{"compound": "Cd1 Ga1 P1 S1", "space_group": "R3m", "system": "point defect V_Cd, under the most favorable growth conditions for the defect", "method": "r²SCAN with HSE06 band edges", "remark": "further charges may be stable", "formation energy with Fermi level in mid gap [eV]": 1.61}
{"compound": "Al1 Si1 Y1", "space_group": "P4/nmm", "method": "N12", "density of states within about 0.2 eV of the Fermi level [states/eV per atom]": 0.479}
{"compound": "Au2 Ga1 La8", "space_group": "C2/m", "method": "r2SCAN", "colour CIELAB (L*)": 85, "colour CIELAB (a*)": 0.00, "colour CIELAB (b*)": 2, "colour CIELAB (C*)": 2}
{"compound": "Hf1 Ni6 Ta1", "space_group": "P-6m2", "method": "r2SCAN", "colour CIELAB (L*)": 81, "colour CIELAB (a*)": -1, "colour CIELAB (b*)": -4, "colour CIELAB (C*)": 4}
{"compound": "Al1 Lu1 O8 Ta2", "space_group": "P2/m", "method": "MACE-MPA-0 (machine-learned potential)", "lowest optical phonon at the zone centre (negative if imaginary) [cm⁻¹]": 47.49}
{"compound": "Cu2 La3 O8 Y1", "space_group": "P4mm", "method": "r2SCAN", "distance to the next valence band of its spin [eV]": 0.09}
{"compound": "La4 P2 Sn1", "space_group": "Cmcm", "method": "r²SCAN+rVV10", "band centre from the Fermi level (filled shells, Sn 5p) [eV]": -1.32, "electrons per atom (filled shells, P 3p)": 3.8, "band centre from the Fermi level (filled shells, P 3p) [eV]": -2.58}
{"compound": "Mg5O4(OH)2", "space_group": "P-3m1", "method": "r²SCAN+rVV10", "volume [Å³ per atom]": 9}
{"compound": "Ag1 Si2 Sr1 Zn1", "space_group": "I-4m2", "system": "(100) slab, thickness t = 8.5 Å", "method": "r²SCAN+D3(BJ)", "work function [eV]": 3.6}
{"compound": "Ca1 La2 O6 Zr1", "space_group": "Ibca", "system": "(111) slab", "method": "r2SCAN", "surface energy [J/m²]": 0.8}
{"compound": "Ho1 In3", "space_group": "Pm-3m", "method": "r2SCAN", "field gradient Vzz (Ho) [×10²¹ V/m²]": 0.00, "field gradient Vzz (In) [×10²¹ V/m²]": 12.1, "field gradient's asymmetry (In)": 0.00, "quadrupole coupling size (In) [MHz]": 225, "highest NQR line (In) [MHz]": 37.5}
{"compound": "Mg2Pt3In", "space_group": "Cmmm", "system": "neutral Mg vacancy, Mg-rich", "method": "r2SCAN", "formation energy [eV]": 2.2}